{"compound": "K2PtTe2", "space_group": "No. 71", "method": "r²SCAN+rVV10", "electrons per atom (filled shells, Te 5p)": 4.7, "band centre from the valence band top (filled shells, Te 5p) [eV]": -2.39}
{"compound": "InGa2Cl7", "space_group": "No. 33", "method": "r²SCAN+rVV10 shifted to the HSE06 gap", "onset of direct absorption at 1 per μm [eV]": 4.85, "calculated onset above band gap [eV]": 0.26, "onset of direct absorption at 10 per μm [eV]": 5.01, "direct absorption at 589 nm [per μm]": 0.00, "efficiency of an ideal solar cell 0.5 μm thick by direct absorption [%]": 0.0}
{"compound": "ilmenite-type CaSnO3", "system": "scandium dopant on a tin site (Sc_Sn), 1 in 8", "method": "DFT (PBEsol)", "net spin moment of the cell [μB]": 1, "largest spin moment on one atom [μB]": 0.132}
{"compound": "tilasite (CaMg(AsO4)F)", "system": "lithium dopant on a magnesium site (Li_Mg), in the growth that favours it most", "method": "r²SCAN with HSE06 band edges", "remark": "further charges may be stable", "formation energy with Fermi level at valence band top (charge 0) [eV]": 1.85, "formation energy with Fermi level at valence band top (charge -1) [eV]": 3.61}
{"compound": "Cu2ZrTe3", "space_group": "No. 12", "system": "fluorine dopant on a tellurium site (F_Te), site 4i at 0.42 0 0.64, in the growth that favours it most", "method": "r²SCAN+rVV10 with HSE06 band edges", "formation energy with Fermi level at valence band top (charge +1) [eV]": 1.80, "formation energy with Fermi level at valence band top (charge 0) [eV]": 2.04}
{"compound": "NbAuGa", "space_group": "No. 11", "method": "DFT (r2SCAN)", "permittivity at 633 nm (ε1)": 5.6, "permittivity at 633 nm (ε2)": 24}
{"compound": "FeCo6Pt", "space_group": "No. 12", "method": "DFT (r2SCAN)", "net magnetic moment [μB per atom]": 1.82}
{"compound": "Sr2MgIn3", "space_group": "No. 8", "method": "DFT (PBEsol)", "formation energy [eV per atom]": -0.43}
{"compound": "La6RuZn2", "space_group": "No. 38", "method": "DFT (r2SCAN)", "field gradient Vzz (Ru) [×10²¹ V/m²]": -9.54, "field gradient's asymmetry (Ru)": 0.66, "quadrupole coupling size (Ru) [MHz]": 106, "highest NQR line (Ru) [MHz]": 29.7, "field gradient Vzz (Zn) [×10²¹ V/m²]": 3.84, "field gradient's asymmetry (Zn)": 0.53}
{"compound": "Bi2VSbO8", "space_group": "No. 82", "system": "at 10 GPa", "method": "mBEEF", "volume [Å³ per atom]": 12.5}
{"compound": "Mg2PN3", "space_group": "Cmc21", "system": "Se substituting for N (next to 2 P), 1 in 18", "method": "BEEF-vdW", "net spin moment of the cell [μB]": 0.999, "largest spin moment on one atom [μB]": 0.152}
{"compound": "RuIr5Ga4", "space_group": "P4/mmm", "system": "(101) surface, 11.2 Å film", "method": "vdW-DF-cx", "work function [eV]": 4.51}
{"compound": "amorphous MgSiO3/4H-SiC", "method": "r²SCAN with hybrid band edges", "remark": "a learned potential made the glass", "hole barrier [eV]": 2.81}
{"compound": "SrLaAgSe2S", "space_group": "Cmcm", "system": "Se vacancy, in the growth that favours it most", "method": "r²SCAN+rVV10 with HSE06 band edges", "remark": "further charges may be stable", "formation energy with Fermi level at valence band top (charge +2) [eV]": 0.79, "formation energy with Fermi level at valence band top (charge +1) [eV]": 1.77, "formation energy with Fermi level at valence band top (charge 0) [eV]": 3.11}
{"compound": "Ag3PTe4", "space_group": "Pmn21", "system": "electrons", "method": "r²SCAN with spin–orbit coupling", "remark": "The undoped crystal's own electrons and holes change the coefficient by 10 μV/K or more up to 10¹⁸ per cm³ at 300 K, up to 10¹⁹ at 600 K and up to 10²⁰ at 900 K, and the second set's often at heavier doping and lower temperature too. Those values, of which some even have their sign reversed, hang on the gap, and on giving electrons and holes the same relaxation time. r2SCAN usually makes a gap too narrow. HSE06 gives these bands a gap of 0.52 eV", "Seebeck coefficient at 600 K (doping 1e+18 per cm³) [μV/K]": -34, "Seebeck coefficient at 600 K (doping 1e+19 per cm³) [μV/K]": -178, "Seebeck coefficient at 600 K (doping 1e+20 per cm³) [μV/K]": -195, "Seebeck coefficient at 600 K (doping 1e+21 per cm³) [μV/K]": -76}
{"compound": "C6H10HgO2", "space_group": "No. 14", "method": "r²SCAN+rVV10", "formation energy [eV per atom]": -0.26}
{"compound": "Cs4AuH2Cl", "space_group": "No. 10", "method": "r²SCAN+rVV10", "hole mass (along b) [m_e]": 0.63, "hole mass (at 14° from c) [m_e]": 0.76, "hole mass (at 14° from the normal to the bc plane) [m_e]": 0.86}
{"compound": "Pt2Ni", "space_group": "No. 139", "method": "EAM (force field)", "volume [Å³ per atom]": 13.4}
{"compound": "La2NiO4", "space_group": "P42/ncm", "system": "(100) surface, ending in half a plane of O over O, from the bulk band edges", "method": "hybrid DFT (HSE06)", "surface electron affinity [eV]": 2.17}
{"compound": "CdZnTe2", "space_group": "Pmm2", "system": "+1% biaxial strain in the (001) plane", "method": "hybrid DFT (HSE06)", "calculated band gap [eV]": 1.72}
{"compound": "La2AgZn3Sn4", "space_group": "No. 115", "method": "DFT (r2SCAN)", "field gradient Vzz (La) [×10²¹ V/m²]": 3.30, "field gradient's asymmetry (La)": 0.49, "quadrupole coupling size (La) [MHz]": 16.5, "highest NQR line (La) [MHz]": 3.44, "field gradient Vzz (Ag) [×10²¹ V/m²]": -4.64, "field gradient's asymmetry (Ag)": 0.00}
{"compound": "Ac2AlN3", "space_group": "No. 64", "method": "DFT (r2SCAN)", "electrons per atom (filled shells, Al 3p)": 0.9, "band centre from the valence band top (filled shells, Al 3p) [eV]": -3.10, "electrons per atom (filled shells, Ac 6d)": 1.4, "band centre from the valence band top (filled shells, Ac 6d) [eV]": -2.00, "electrons per atom (filled shells, Ac 5f)": 0.4, "band centre from the valence band top (filled shells, Ac 5f) [eV]": -1.82}
{"compound": "CaW2Al4", "space_group": "No. 139", "method": "DFT (r2SCAN)", "remark": "metallic, and in good metals electrons carry most of the heat", "bulk over shear modulus": 1.45, "longitudinal sound speed [km/s]": 6.11, "transverse sound speed [km/s]": 3.66, "mean sound speed [km/s]": 4.05, "Debye temperature [K]": 467, "minimum lattice thermal conductivity [W/(m K)]": 1.1}
{"compound": "L12 AuCu3", "space_group": "No. 221", "system": "germanium dopant on a gold site (Ge_Au), 1 in 8", "method": "MS-B86bl", "remark": "doubtful: it includes the strain energy of another functional's geometry", "substitution energy [eV]": 0.30}